r²SCAN+rVV10 predicts that SrCaCe2As4 (space group P2/m) has a mean Bader charge (Sr) of 1.41 e, a mean Bader charge (Ca) of 1.45 e, a mean Bader charge (Ce) of 1.66 e and a mean Bader charge (As) of -1.55 e. r²SCAN predicts that CuPO4 (space group I-4) has a mean Bader charge (Cu) of 1.42 e, a mean Bader charge (P) of 3.86 e and a mean Bader charge (O) of -1.32 e. r²SCAN predicts that Sr2NiSi2 (space group C2/m) has a mean Bader charge (Sr) of 1.29 e, a mean Bader charge (Ni) of -0.84 e and a mean Bader charge (Si) of -0.87 e. r²SCAN predicts that Li2LaNpO6 (space group R-3) has a mean Bader charge (Li) of 0.90 e, a mean Bader charge (La) of 2.25 e, a mean Bader charge (Np) of 2.92 e and a mean Bader charge (O) of -1.16 e. r²SCAN+rVV10 gives Y6PtSb2 (space group P-62m) a mean Bader charge (Y) of 1.32 e, a mean Bader charge (Pt) of -3.41 e and a mean Bader charge (Sb) of -2.24 e. r²SCAN gives Sc4NiRh2 (space group R-3m) a mean Bader charge (Sc) of 1.47 e, a mean Bader charge (Ni) of -1.19 e and a mean Bader charge (Rh) of -2.35 e. r²SCAN gives SrPd2Sn2 (space group I4/mmm) a mean Bader charge (Sr) of 1.45 e, a mean Bader charge (Pd) of -0.77 e and a mean Bader charge (Sn) of 0.04 e. r²SCAN+rVV10 gives Ba9Sb3N2 (space group P-3m1) a mean Bader charge (Ba) of 1.09 e, a mean Bader charge (Sb) of -1.98 e and a mean Bader charge (N) of -1.82 e.